Calculated properties

Task: estimate the PBEsol with the coupling to phonons result for Mo3Tc2Si3 (space group I4/m).
Answer: Sommerfeld constant γ 36.38 mJ/(mol K²)